Formula; Space group; Method; Result
Nb2Ni; Fmmm; TM; volume of the unit cell (12 atoms) 182.8 Å³
AlTiNi₂; #225; r²SCAN+D4; cell volume (16 atoms) 198.2 Å³